DFT results

derived from r2SCAN and from AFQMC on cohesion (with the RPA's size correction) gives ZnAl2Se2S2 (C2) a volumetric cohesive energy from auxiliary-field quantum Monte Carlo of 0.1756 eV/Å³.